## CuYSrSe₃ [Cmcm, orthorhombic]
r2SCAN meta-GGA results
unit cell volume (Z = 4): 588.0 Å³

## NiCoSi [P6₃/mmc, hexagonal]
r2SCAN meta-GGA results
unit cell volume (6 atoms): 63.72 Å³
volume per atom: 10.62 Å³